Calculated properties

| formula | symmetry | system | theory | remark | result |
|---|---|---|---|---|---|
| tetragonal PtY4Zn3 | P4/mmm | - | r2SCAN meta-GGA | - | plasma frequency 3.81 eV; Fermi velocity v_F (rms) 4.15 ×10⁵ m/s; resistivity–mean free path product (ρλ) 15.0 ×10⁻¹⁶ Ω m²; ω_p,min 2.96 eV; Drude plasma energy (maximum over directions) 4.17 eV; ρ × λ (best axis) 13.0 ×10⁻¹⁶ Ω m² |
| GaRhSe3 | Pnma | - | r2SCAN+rVV10 | - | VBM-referenced center of mass of the occupied Se 4p partial DOS -2.93 eV |
| hexagonal NaNbSe2 | P63/mmc | negative charge carriers (e⁻) | r2SCAN with spin–orbit coupling | The undoped crystal's own electrons and holes change the coefficient by 10 μV/K or more up to 10¹⁸ per cm³ at 600 K and up to 10¹⁹ at 900 K, and the second set's often at heavier doping and lower temperature too. Those values hang on the gap, and on giving electrons and holes the same relaxation time. r2SCAN usually makes a gap too narrow. HSE06 gives these bands a gap of 0.97 eV | maximum power factor divided by relaxation time at 600 K 58 ×10¹⁰ W/(m K² s); maximum power factor divided by relaxation time at 900 K 87 ×10¹⁰ W/(m K² s) |
| iridium(111) coating on zirconia(111) (baddeleyite structure) | - | - | r2SCAN+rVV10 | - | interfacial spacing d 1.87 angstrom |
| orthorhombic CdTe2Tl2 | Ibam | - | r2SCANh | - | calculated minimum direct band gap 1.81 eV; calculated band-gap energy (incl. SOC) 1.48 eV; crystallographic density D_x 7.10 g/cm³; signed distance to the hull of all other phases (positive above) 35 meV/atom |
| Y3ScO6 | R-3 | - | r2SCAN meta-GGA | - | elastic stiffness constant C11 266 GPa; elastic stiffness constant C12 95.7 GPa; elastic stiffness constant C13 119 GPa; elastic stiffness constant C33 207 GPa; elastic stiffness constant C44 65.4 GPa; elastic stiffness constant C14 -3.4 GPa |
| Sc4Ni2PdAu | R-3m | - | r2SCAN meta-GGA | - | ρλ figure of merit along the worst transport axis 10.5 ×10⁻¹⁶ Ω m² |
| Y4NiSeS2 | P2/m | - | r2SCAN meta-GGA | - | shear modulus of elasticity 43.3 GPa; Young modulus 110 GPa; Poisson's ratio 0.27; crystallographic density D_x 5.21 g/cm³; bulk modulus of elasticity 79.9 GPa; universal anisotropy factor A_U 0.60 |